DFT results

Formula, Space group, Functional, Remark, Result
B2AsP, P-4m2, r²SCAN, signs depend on the cell's orientation, ions' part of the Pockels coefficient (r13) -0.18 pm/V; ions' part of the Pockels coefficient (r51) -0.18 pm/V
La2NTeF, I-4m2, r²SCAN, signs depend on the cell's orientation, ions' part of the Pockels coefficient (r51) -10.9 pm/V; ions' part of the Pockels coefficient (r13) -1.00 pm/V
Sr7H12Br2, P-6, r²SCAN, signs depend on the cell's orientation, ions' part of the Pockels coefficient (r11) -0.04 pm/V; ions' part of the Pockels coefficient (r22) 0.06 pm/V
ordered Mg0.75Zn0.25O, Cm, r²SCAN, signs depend on the cell's orientation, ions' part of the Pockels coefficient (r51) -1.19 pm/V; ions' part of the Pockels coefficient (r13) -1.06 pm/V; ions' part of the Pockels coefficient (r11) -0.96 pm/V; ions' part of the Pockels coefficient (r33) 0.51 pm/V; ions' part of the Pockels coefficient (r62) 0.48 pm/V; ions' part of the Pockels coefficient (r21) 0.45 pm/V